Computed values

HSE06 with spin–orbit coupling predicts that mobile electrons in Mg$_2$SiO$_4$ (P$\bar{3}$m1, trigonal) has an absolute Seebeck coefficient S(T = 900 K) at doping level N = 1e+18 cm⁻³ of -524 μV K⁻¹, an absolute Seebeck coefficient S(T = 900 K) at doping level N = 1e+19 cm⁻³ of -328 μV K⁻¹ and an absolute Seebeck coefficient S(T = 900 K) at doping level N = 1e+20 cm⁻³ of -148 μV K⁻¹. HSE06 with spin–orbit coupling gives holes in the valence band of trirutile-type Al$_2$TeO$_6$ an absolute Seebeck coefficient S(T = 900 K) at doping level N = 1e+18 cm⁻³ of 677 μV K⁻¹, an absolute Seebeck coefficient S(T = 900 K) at doping level N = 1e+19 cm⁻³ of 479 μV K⁻¹, an absolute Seebeck coefficient S(T = 900 K) at doping level N = 1e+20 cm⁻³ of 284 μV K⁻¹ and an absolute Seebeck coefficient S(T = 900 K) at doping level N = 1e+21 cm⁻³ of 115 μV K⁻¹. HSE06 with spin–orbit coupling gives holes in the valence band of rocksalt LaP an absolute Seebeck coefficient S(T = 900 K) at doping level N = 1e+18 cm⁻³ of -56 μV K⁻¹, an absolute Seebeck coefficient S(T = 900 K) at doping level N = 1e+19 cm⁻³ of -30 μV K⁻¹, an absolute Seebeck coefficient S(T = 900 K) at doping level N = 1e+20 cm⁻³ of 158 μV K⁻¹ and an absolute Seebeck coefficient S(T = 900 K) at doping level N = 1e+21 cm⁻³ of 133 μV K⁻¹. r²SCAN with spin–orbit coupling predicts that mobile electrons in scandium gold germanide (ScAuGe) (P6$_3$mc, hexagonal) (remark: The undoped crystal's own electrons and holes change the coefficient by 10 μV/K or more up to 10²¹ per cm³ at 300 K, up to 10²¹ at 600 K and up to 10²¹ at 900 K, and the second set's often at heavier doping and lower temperature too. Those values, of which some even have their sign reversed, hang on the overlap, and on giving electrons and holes the same relaxation time. r2SCAN can close a real gap. HSE06 gives these bands no gap) has an absolute Seebeck coefficient S(T = 900 K) at doping level N = 1e+18 cm⁻³ of 13 μV K⁻¹, an absolute Seebeck coefficient S(T = 900 K) at doping level N = 1e+19 cm⁻³ of 12 μV K⁻¹, an absolute Seebeck coefficient S(T = 900 K) at doping level N = 1e+20 cm⁻³ of 7 μV K⁻¹ and an absolute Seebeck coefficient S(T = 900 K) at doping level N = 1e+21 cm⁻³ of -34 μV K⁻¹. r²SCAN+U with spin–orbit coupling predicts that hole transport in layered lithium cobalt dioxide (#166) has an absolute Seebeck coefficient S(T = 900 K) at doping level N = 1e+18 cm⁻³ of 877 μV K⁻¹, an absolute Seebeck coefficient S(T = 900 K) at doping level N = 1e+19 cm⁻³ of 679 μV K⁻¹, an absolute Seebeck coefficient S(T = 900 K) at doping level N = 1e+20 cm⁻³ of 481 μV K⁻¹ and an absolute Seebeck coefficient S(T = 900 K) at doping level N = 1e+21 cm⁻³ of 283 μV K⁻¹. r²SCAN with spin–orbit coupling predicts that holes in Ba2WO5 (Pnma) (remark: The holes are so heavy that they may hop rather than move in bands, which the calculation assumes) has an absolute Seebeck coefficient S(T = 900 K) at doping level N = 1e+18 cm⁻³ of 842 μV K⁻¹, an absolute Seebeck coefficient S(T = 900 K) at doping level N = 1e+19 cm⁻³ of 644 μV K⁻¹, an absolute Seebeck coefficient S(T = 900 K) at doping level N = 1e+20 cm⁻³ of 445 μV K⁻¹ and an absolute Seebeck coefficient S(T = 900 K) at doping level N = 1e+21 cm⁻³ of 247 μV K⁻¹. HSE06 with spin–orbit coupling gives mobile electrons in cubic Sr$_2$ZnMoO$_6$ an absolute Seebeck coefficient S(T = 900 K) at doping level N = 1e+18 cm⁻³ of -809 μV K⁻¹, an absolute Seebeck coefficient S(T = 900 K) at doping level N = 1e+19 cm⁻³ of -611 μV K⁻¹, an absolute Seebeck coefficient S(T = 900 K) at doping level N = 1e+20 cm⁻³ of -413 μV K⁻¹ and an absolute Seebeck coefficient S(T = 900 K) at doping level N = 1e+21 cm⁻³ of -218 μV K⁻¹. r²SCAN with spin–orbit coupling gives mobile electrons in lead zirconium titanium oxide (Pb$_3$Zr$_2$TiO$_9$) (Cm, monoclinic) an absolute Seebeck coefficient S(T = 900 K) at doping level N = 1e+18 cm⁻³ of -725 μV K⁻¹, an absolute Seebeck coefficient S(T = 900 K) at doping level N = 1e+19 cm⁻³ of -527 μV K⁻¹, an absolute Seebeck coefficient S(T = 900 K) at doping level N = 1e+20 cm⁻³ of -335 μV K⁻¹ and an absolute Seebeck coefficient S(T = 900 K) at doping level N = 1e+21 cm⁻³ of -159 μV K⁻¹.